Simulation summary

Compound & Symmetry & Functional & Result \\
\hline
cubic BeAl2O4 (beryllium aluminum oxide) & Fd-3m & HSEsol & cell volume 446.3 Å³; number of formula units Z 8 \\
BaPd(SeO3)2 & C2/c & r2SCAN+rVV10 & unit-cell volume (Z = 4) 671.6 Å³ \\
hexagonal Ni6Mg2BH & P63mc & r2SCAN & cell volume (20 atoms) 207.8 Å³; volume per atom 10.39 Å³ \\
orthorhombic Sr2GeO4 (strontium orthogermanate) & Fddd & HSE06 & volume of the conventional unit cell 899.6 Å³; number of atoms in the cell 56; volume per atom 16.06 Å³ \\